Calculated properties

crystal  symmetry  functional  remark  result
Sr3ZnFe2O6  P4/mmm  PBEsol  another spin order may be lower  total spin moment 6.51 μB per formula unit
MnSe₄SnTl₂  #121  r2SCAN+rVV10  -  total magnetic moment 0.00 μB per formula unit
HHf₂₀KTe₈  #6  r2SCAN  -  net moment 0.00 μB/formula unit
HfAl2  Cmmm  PBEsol  -  total magnetic moment 0.00 μB/formula unit
LaO₆V₂  #12  PBEsol+U  another spin order may be lower  magnetic moment 1.00 μB per formula unit
CsCl-type cobalt monosilicide  #221  r2SCAN+rVV10  -  net moment 0.9 μB/formula unit
PdS₂W  #186  r2SCAN+rVV10  -  magnetic moment per formula unit 0.00 μB
phosphorus trihydride (PH₃)  #198  r2SCAN+D4  -  magnetic moment per formula unit 0.00 μB
EuN₂Sn  #156  PBE  another spin order may be lower  magnetic moment 6.63 μB per formula unit
Ca₂N₂Sr  #60  r2SCAN  -  magnetic moment 0.00 μB/formula unit
Cu₂Ni₃Pd₃Pt₄  #139  PBEsol  doubtful; another spin order may be lower  net moment per formula unit 3.32 μB
LiPbSb  #131  r2SCAN  -  net moment 0.00 μB/formula unit
Fe7RhNi2  P3m1  r2SCAN  another spin order may be lower  net magnetic moment 20.46 μB per formula unit
cobalt(II) selenide (CoSe)  #216  r2SCAN+rVV10  -  magnetic moment 0.00 μB/formula unit
Zr3AlO  Pm-3m  PBEsol  -  total magnetic moment 0.00 μB per formula unit
ClORh  #59  r2SCAN+rVV10  -  magnetic moment 0.00 μB per formula unit